DFT results

| Compound | Space group | Case | Theory | Remark | 0–0 transition energy for hole capture starting from charge state 0 [eV] | Reorganization energy for hole capture by the q = 0 defect [eV] | avg. phonon energy (h⁺ capture at q = 0) [meV] | Lower-bound Huang-Rhys factor for capture of a hole by the defect with charge 0 | Classical barrier ΔE_b for non-radiative hole capture in the 0 charge state [eV] | E_em (radiative h⁺ capture, initial charge 0) [eV] |
|---|---|---|---|---|---|---|---|---|---|---|
| Mg2Ge3O8 | C2/m, no. 12 | Ge_Mg center | r2SCAN with HSE06 band edges | further charges may be stable | 3.42 | 1.25 | 66 | 18.9 | 0.95 | 2.18 |